First-principles data

- Ti2Cr (101) surface in I4/mmm, #139, t_film = 14.5 Å: r2SCAN+rVV10 specific surface energy 2.7 J m⁻²